DFT results

Within vdW-DF2, HfTaSe3Te (P3m1) is found to have a density of states within about 0.2 eV of the Fermi level of 0.530 states/eV per atom.
Within r2SCAN, NaAgCuF5 (C2/c) is found to have an electron density of states mass of 7.2 m_e, an effective density of conduction states at 300 K of 4.8e+20 per cm³, a distance to the next conduction band of its spin of 0.00 eV, a hole mass of 4.5 m_e, a hole density of states mass of 5.6 m_e and an effective density of valence states at 300 K of 3.3e+20 per cm³.